DFT results

When ordered Ta$_{0.25}$Nb$_{0.75}$C [Cmmm] is calculated with r²SCAN, the width of the photon-energy range with hyperbolic dispersion is 0.00 eV and the average interband dielectric loss factor ε″ over the 800–2500 nm band is 17. We ran optB88-vdW on ZrSe [P6$_3$/mmc] and found that its average volume per atom is 20 Å³ per atom.